DFT results

Compound  Symmetry  Case  Functional  Result  measured
La4GaCBi  Cmcm  -  r²SCAN  convex hull distance ΔE_hull 50 meV per atom; cohesive energy (E_coh) 4.69 eV/atom; N(E_F) 0.27 per eV per atom; bare electronic specific heat coefficient γ 4.41 mJ/(mol K²); density 6.48 g/cc; ΔE_f with SOC -0.618 eV/atom  -
CsCu2PtCl8  R-3  -  r2SCAN+U+rVV10  convex hull distance ΔE_hull 92 meV per atom; N(E_F) 0.49 per eV per atom; bare electronic specific heat coefficient γ 13.8 mJ/(mol K²); density 4.17 g/cc; ΔE_f with SOC -0.926 eV/atom  -
NiAl3  C2/m  -  PBEsol+DMFT  electronic specific-heat coefficient γ 4.596 mJ/(mol K²)  -
Co5CuGa6  P2/m  -  r²SCAN  convex hull distance ΔE_hull 37 meV per atom; cohesive energy (E_coh) 3.86 eV/atom; N(E_F) 0.31 per eV per atom; bare electronic specific heat coefficient γ 8.9 mJ/(mol K²); density 9.00 g/cc  -
MnPd14Ag  P4/mmm  -  r²SCAN  convex hull distance ΔE_hull 7 meV per atom; cohesive energy (E_coh) 4.07 eV/atom; N(E_F) 1.06 per eV per atom; bare electronic specific heat coefficient γ 40.0 mJ/(mol K²); density 11.39 g/cc  -
TmNi4Cd  F-43m  -  r²SCAN  convex hull distance ΔE_hull 0.0 meV per atom; N(E_F) 0.66 per eV per atom; bare electronic specific heat coefficient γ 9.30 mJ/(mol K²); density 10.37 g/cc  -
Mn4GaAl5  C2/m  -  r²SCAN  convex hull distance ΔE_hull 67 meV per atom; cohesive energy (E_coh) 3.58 eV/atom; N(E_F) 0.42 per eV per atom; bare electronic specific heat coefficient γ 9.9 mJ/(mol K²); density 4.66 g/cc  -
BaAgGe2  Cmcm  -  r²SCAN  convex hull distance ΔE_hull 77 meV per atom; cohesive energy (E_coh) 3.56 eV/atom; N(E_F) 0.37 per eV per atom; bare electronic specific heat coefficient γ 3.48 mJ/(mol K²); density 6.47 g/cc  -
AlHf3N2  P63/mmc  -  r²SCAN  convex hull distance ΔE_hull 31 meV per atom; cohesive energy (E_coh) 6.79 eV/atom; N(E_F) 0.28 per eV per atom; bare electronic specific heat coefficient γ 4.02 mJ/(mol K²); density 11.47 g/cc; ΔE_f with SOC -1.410 eV/atom  -
Zn2Ga8Al3  Cmmm  -  r²SCAN  convex hull distance ΔE_hull 86 meV per atom; cohesive energy (E_coh) 2.72 eV/atom; N(E_F) 0.30 per eV per atom; bare electronic specific heat coefficient γ 9.4 mJ/(mol K²); density 5.45 g/cc  -
MgAg14Al  Amm2  -  r²SCAN  convex hull distance ΔE_hull 24 meV per atom; cohesive energy (E_coh) 2.87 eV/atom; N(E_F) 0.33 per eV per atom; bare electronic specific heat coefficient γ 12.5 mJ/(mol K²); density 9.41 g/cc  -
YRh4B4  P4_2/n  -  r²SCAN  convex hull distance ΔE_hull 6 meV per atom; cohesive energy (E_coh) 6.28 eV/atom; N(E_F) 0.24 per eV per atom; bare electronic specific heat coefficient γ 5.22 mJ/(mol K²); density 8.11 g/cc  YRh4B4 (CeCo4B4 type, P42/nmc): Sommerfeld coefficient = 27.99 mJ/(mol K²) (heat capacity)
AuIrS2  P6_3/mmc  -  r²SCAN  vibrational entropy at 50 K 17.2 J/(mol K); vibrational entropy at 100 K 42.0 J/(mol K); vibrational entropy at 200 K 84.4 J/(mol K); vibrational entropy at 298 K 116.8 J/(mol K); vibrational entropy at 600 K 181.6 J/(mol K); vibrational entropy at 1000 K 231.2 J/(mol K)  -
PtCo2Rh3Al6  Cmmm  -  PBEsol+DMFT  electronic specific-heat coefficient γ 25.28 mJ/(mol K²)  -
Ti3TaTe8  R-3m  -  r2SCAN+rVV10  convex hull distance ΔE_hull 16 meV per atom; cohesive energy (E_coh) 4.31 eV/atom; N(E_F) 0.42 per eV per atom; bare electronic specific heat coefficient γ 12.0 mJ/(mol K²); density 6.62 g/cc; ΔE_f with SOC -0.709 eV/atom  -
CoNiCu3  Imm2  at 10 GPa  PBEsol+DMFT  electronic specific-heat coefficient γ 44.070 mJ/(mol K²)  -
WB  Pnma  -  r2SCAN, harmonic, at constant volume  harmonic phonon specific heat C_ph at 298 K using the r2SCAN functional 37.4 J/(mol K)  WB (I41/amd): heat capacity = 33.52 J/(mol K) (298.16 K)
Nb2In  I4/mmm  -  r²SCAN  convex hull distance ΔE_hull 43 meV per atom; cohesive energy (E_coh) 5.14 eV/atom; N(E_F) 0.68 per eV per atom; bare electronic specific heat coefficient γ 4.83 mJ/(mol K²); density 8.59 g/cc  -
Sc2Ge3  Immm  -  r²SCAN  convex hull distance ΔE_hull 54 meV per atom; cohesive energy (E_coh) 4.60 eV/atom; N(E_F) 0.45 per eV per atom; bare electronic specific heat coefficient γ 5.30 mJ/(mol K²); density 5.41 g/cc  -
BaCa2Zn2  Cmmm  -  r²SCAN  convex hull distance ΔE_hull 22 meV per atom; cohesive energy (E_coh) 2.01 eV/atom; N(E_F) 0.84 per eV per atom; bare electronic specific heat coefficient γ 9.85 mJ/(mol K²); density 3.45 g/cc  -
Sc14HfNb  Amm2  -  r²SCAN  convex hull distance ΔE_hull 70 meV per atom; cohesive energy (E_coh) 4.25 eV/atom; N(E_F) 1.02 per eV per atom; bare electronic specific heat coefficient γ 38.6 mJ/(mol K²); density 3.87 g/cc; ΔE_f with SOC 0.069 eV/atom  -
Sr2Cu3AgGa4  P-4m2  -  r²SCAN  convex hull distance ΔE_hull 70 meV per atom; cohesive energy (E_coh) 3.25 eV/atom; N(E_F) 0.46 per eV per atom; bare electronic specific heat coefficient γ 10.9 mJ/(mol K²); density 6.43 g/cc  -
Co5Al4Ge  P4/mmm  uniaxial strain ∥ [001]: +0.5%  PBEsol+DMFT  electronic specific-heat coefficient γ 25.60 mJ/(mol K²)  -
FeCoGa  P-3m1  -  r2SCAN, quasi-harmonic to first order, at constant pressure, with the electrons' part, if any  C_P (r²SCAN, T = 300 K) 72.0 J/(mol K)  -
FeCo5  P-62m  -  PBEsol+DMFT  electronic specific-heat coefficient γ 70.32 mJ/(mol K²)  -
Ba2AgGeSi2  Fmmm  -  r²SCAN  convex hull distance ΔE_hull 4 meV per atom; cohesive energy (E_coh) 3.91 eV/atom; N(E_F) 0.17 per eV per atom; bare electronic specific heat coefficient γ 2.40 mJ/(mol K²); density 5.21 g/cc  -
NbVAu2  P4/mmm  (110)-plane biaxial strain: -0.75%  PBEsol+DMFT  electronic specific-heat coefficient γ 18.196 mJ/(mol K²)  -
La3YSc4O12  Pm  -  r²SCAN  C_v(50 K) 60 J/(mol K); C_v(100 K) 166 J/(mol K); C_v(200 K) 326 J/(mol K); C_v(298 K) 402 J/(mol K); C_v(600 K) 470 J/(mol K); C_v(1000 K) 488 J/(mol K)  -
Ba2ZrNbO6  Fm-3m  -  PBEsol+DMFT  electronic specific-heat coefficient γ 9.00 mJ/(mol K²)  -
Ti2Au6In  C2/m  -  r²SCAN  convex hull distance ΔE_hull 55 meV per atom; cohesive energy (E_coh) 3.93 eV/atom; N(E_F) 0.37 per eV per atom; bare electronic specific heat coefficient γ 7.74 mJ/(mol K²); density 14.65 g/cc; ΔE_f with SOC -0.361 eV/atom  -
TiTa2  I4/mmm  -  PBEsol+DMFT  electronic specific-heat coefficient γ 16.314 mJ/(mol K²)  -
ZrNbTe3  C2/m  -  r2SCAN+rVV10  convex hull distance ΔE_hull 50 meV per atom; cohesive energy (E_coh) 4.84 eV/atom; N(E_F) 0.28 per eV per atom; bare electronic specific heat coefficient γ 3.30 mJ/(mol K²); density 7.58 g/cc; ΔE_f with SOC -0.781 eV/atom  -